Simulation summary

According to PET-MAD, harmonic, on a structure that the potential relaxed and DFT didn't, hexagonal ZrHgZn (P6₃/mmc, no. 194) has a lowest zone-center optical phonon frequency (MLIP, imaginary shown as negative) of -33 1/cm, a MLIP highest zone-center phonon frequency without the non-analytical correction of 199 1/cm, a phonon ω_min over cell-doubling q (ML potential, < 0 if imaginary) of 16 1/cm, a largest imaginary phonon frequency from a machine-learning potential (given as negative, 0 if none) of -33 1/cm and a maximum phonon frequency (machine-learning potential) of 218 1/cm.
According to a learned potential, harmonic, on a structure that the potential relaxed and DFT didn't, RbSrAs (P4/nmm) (element: Sr) has a lowest zone-center optical phonon frequency (MLIP, imaginary shown as negative) of 27 1/cm, a MLIP highest zone-center phonon frequency without the non-analytical correction of 164 1/cm, a phonon ω_min over cell-doubling q (ML potential, < 0 if imaginary) of -25 1/cm, a largest imaginary phonon frequency from a machine-learning potential (given as negative, 0 if none) of -25 1/cm and a maximum phonon frequency (machine-learning potential) of 181 1/cm.